Calculated properties

Fr5CuO2Se (space group No. 123)
functional: r2SCAN+rVV10
unit cell volume: 337.6 Å³
number of formula units Z: 1
volume per atom: 37.51 Å³

Pb3S2Se (space group No. 164)
functional: PBEsol
unit cell volume (Z = 1): 158.7 Å³

YAl5N6 (space group P-3m1)
functional: PET-OMat-S+D3(BJ) (machine-learned potential)
cell volume V (Z = 1): 110.0 Å³

Nb3CrMn2C (space group Fd-3m)
functional: r2SCAN
unit cell volume: 1586 Å³
number of formula units Z: 16

TiMoS2Se2 (space group No. 156)
functional: PBE+D3(BJ)
conventional cell volume (Z = 1): 113.9 Å³
volume per atom: 18.98 Å³

Pt3Zn3Sn2 (space group No. 25)
functional: PBEsol
unit cell volume: 134.5 Å³
number of atoms in the cell: 8
volume per atom: 16.82 Å³

C12N8S2 (space group No. 12)
functional: r2SCAN+D4
unit cell volume (Z = 2): 620.4 Å³

CdO (space group No. 216)
functional: r2SCAN+rVV10
unit-cell volume (8 atoms): 129.0 Å³
volume per atom: 16.12 Å³

Sc2In2AlGaN6 (space group No. 8)
functional: MACE-MPA-0 (machine-learned potential)
volume of the unit cell: 331.4 Å³
number of formula units Z: 2
volume per atom: 13.81 Å³

Zr4Te3Se (space group No. 107)
functional: PBEsol
conventional cell volume: 367.2 Å³
number of formula units Z: 2
volume per atom: 22.95 Å³

Cd2Nb2O7 (space group Fd-3m)
functional: MACE-MPA-0 (machine-learned potential)
volume of the unit cell: 1183 Å³
number of atoms in the cell: 88

CdHg2S3 (space group Cmc21)
functional: AM05
unit cell volume (24 atoms): 602.6 Å³
volume per atom: 25.11 Å³

NaLiAl2Te4 (space group No. 82)
functional: r2SCAN+D3(BJ)
cell volume: 505.6 Å³
number of formula units Z: 2
volume per atom: 31.60 Å³

Rb2MnBr4 (space group No. 139)
functional: PBEsol
remark: not the ground state
cell volume V (14 atoms): 467.0 Å³

RbAg2TlSe2 (space group No. 164)
functional: GAM
unit-cell volume (6 atoms): 190.5 Å³

ordered AgGaTe0.5Se1.5 (space group No. 5)
functional: HSE06+D3
cell volume V (16 atoms): 403.4 Å³